Simulation summary

r2SCAN+SOC gives LaAuTeS [R-3m] (remark: The undoped crystal's own electrons and holes change the coefficient by 10 μV/K or more up to 10¹⁹ per cm³ at 300 K, up to 10²⁰ at 600 K and up to 10²⁰ at 900 K, and the second set's often at heavier doping and lower temperature too. Those values, of which some even have their sign reversed, hang on the gap, and on giving electrons and holes the same relaxation time. r2SCAN can close a real gap) a S (undoped, 300 K) of -32 uV/K, a S (undoped, 600 K) of -42 uV/K and a S (undoped, 900 K) of -33 uV/K.